Calculated properties

We ran BEEF-vdW on monoclinic Sc3BiSbTe in #15 and found that its conventional cell volume is 637.4 Å³ and its number of formula units Z is 4.
We ran r²SCAN on tetragonal Nb4VSi3 in #140 and found that its unit cell volume (32 atoms) is 489.9 Å³ and its volume per atom is 15.31 Å³.
We ran rVV10 on orthorhombic SrSnO2 in #36 and found that its unit-cell volume (16 atoms) is 280.8 Å³ and its volume per atom is 17.55 Å³.
We ran r²SCAN on monoclinic YBeSiN3 in #9 and found that its conventional cell volume (24 atoms) is 273.4 Å³.
When hexagonal Zr3Al3C5 in #194 is calculated with r²SCAN, the cell volume V is 268.2 Å³ and the number of atoms in the cell is 22.
When LaRu2RhB2 in Cmmm is calculated with PET-OMat-S (machine-learned potential), the conventional cell volume is 164.7 Å³, the number of atoms in the cell is 12 and the volume per atom is 13.72 Å³.
When hexagonal Fe5Si in #189 is calculated with PET-OMat-S (machine-learned potential), the conventional cell volume (6 atoms) is 64.02 Å³ and the volume per atom is 10.67 Å³.
We ran GFN1-xTB (tight binding) on Cu6Pb in R-3m (remark: doubtful: it relaxed to a cell whose proportions differ from the given one's by over 8%) and found that its volume of the conventional unit cell (hexagonal axes, 21 atoms) is 333.3 Å³.
When ScHf2Al6 in P6/mmm is calculated with r²SCAN, the volume of the conventional unit cell (9 atoms) is 158.7 Å³.
We ran r²SCAN on Zr2Ni2In in P42/mnm and found that its cell volume V (20 atoms) is 342.2 Å³.
We ran AM05 on tetragonal YSc2GaN in #123 and found that its unit cell volume is 89.24 Å³, its number of formula units Z is 1 and its volume per atom is 17.85 Å³.
When tetragonal MoWAl in #107 is calculated with r²SCAN, the volume of the conventional unit cell (Z = 2) is 92.93 Å³ and the volume per atom is 15.49 Å³.